Calculated properties

| crystal | space group | case | experiment | theory | remark | result |
|---|---|---|---|---|---|---|
| orthorhombic MgInSb | Pnma | - | - | HSE06 | - | calculated minimum vertical gap between the valence and conduction bands 0.69 eV; calculated electronic band gap E$_{g}$ with SOC included 0.29 eV; calculated direct band gap with SOC 0.68 eV |
| hexagonal ordered Hf$_{2}$OsAl$_{1.5}$In$_{1.5}$ | P$\bar{6}$m2 | 1 + 1 superlattice | - | PET-OMAD-S (machine-learned potential) | - | formation enthalpy -0.26 eV/atom |
| tetragonal Ta$_{4}$CrMn | P4/mmm | - | - | r2SCAN | - | Im ε$_{inter}$ at ħω = 3 eV 24; Im ε$_{inter}$ at ħω = 5 eV 12 |
| tetragonal BiOS | I4/mmm | (103) slab | - | r2SCAN+rVV10 | - | γ$_{surf}$ 0.70 J m⁻² |
| monoclinic Cu$_{2}$CdGeTe$_{3}$Se | Cm | (021) slab | - | r2SCAN | may be polar | γ$_{surf}$ 0.39 J m⁻² |
| trigonal KInPaCl$_{6}$ | P$\bar{3}$1c | - | - | r2SCAN+rVV10 | - | Pa-site μ$_{spin}$ magnitude (incl. SOC) 0.86 Bohr magnetons; spin contribution to the total magnetic moment with SOC 0.93 μB per formula unit |
| cubic AlTi$_{7}$N$_{8}$ | Fm$\bar{3}$m | - | - | r2SCAN | - | dip position in the reflection spectrum 440 nm; R$_{min}$ at the reflectivity dip 13 % |
| B2 IrAl | - | - | density = 13.709 g/cm³ (X-ray) | r2SCAN | - | D$_{calc}$ 13.60 g/cm³; signed distance to the hull of all other phases (positive above) -131 meV per atom; atomization energy per atom 6.39 eV/atom; Fermi-level density of states 0.18 per eV per atom |
| Ge2IBr3 | C2/m | - | - | r2SCAN + SOC | - | magnitude of the valence-band spin splitting 0.00 meV; valence-band spin-splitting strength α$_{v}$ 0.00 eV Å; spin splitting Δ$_{CB}$ 0.00 meV; conduction-band spin-splitting coefficient α 0.00 eV Å |
| monoclinic SrMn$_{2}$F$_{6}$ | C2/m | (010) slab, 6.1 Å film | - | PBEsol+DMFT | not the ground state | maximum PM-phase persistent d-shell moment 4.929 Bohr magnetons; largest instantaneous d-shell moment m$_{inst}$ 4.936 Bohr magnetons |
| Al2Ge2O7 | C2/c | O vacancy, site 4e at 0 0.67 0.25 | - | DD-RSH-CAM | - | trap level E$_{t}$ − E$_{v}$ (0/2+) 4.08 eV; trap depth E$_{c}$ − E$_{t}$ (0/2+) 3.87 eV; trap level E$_{t}$ − E$_{v}$ (-/0) 7.02 eV; trap depth E$_{c}$ − E$_{t}$ (-/0) 0.92 eV; trap level E$_{t}$ − E$_{v}$ (2-/-) 7.56 eV; trap depth E$_{c}$ − E$_{t}$ (2-/-) 0.39 eV |
| tetragonal Ra$_{2}$AuInO$_{4}$ | P4/mmm | -0.75% biaxial strain in the (110) plane | - | HSE06 | - | softest optical mode frequency at q = 0 (negative if unstable) 56.43 1/cm |